Computed values

| formula | space group | system | method | result |
|---|---|---|---|---|
| Cu2Te2O5Br2 | P-4 | 300 K | r²SCAN | median mean free path of heat carriers 13 nm; median v_g (heat carriers) 1.6 km/s; median heat-carrier lifetime 8.1 ps |
| Y3Bi5O12 | I-43m | 300 K | r²SCAN | frequency ω at which the normalized cumulative κ_L of 100 nm grains reaches 50% 33 cm^-1; frequency ω at which the normalized cumulative κ_L of 100 nm grains reaches 90% 221 cm^-1 |